* Mg2Sn2PAs3 in C2, S substituting for P, 1 in 4: DFT (r2SCAN) substitution energy -0.23 eV